Computed values

## FeV$_{2}$TeSe$_{5}$ (Cm)
rVV10 results
⟨d$_{NN}$⟩ (Se site, 3-fold coordination): 2.536 Å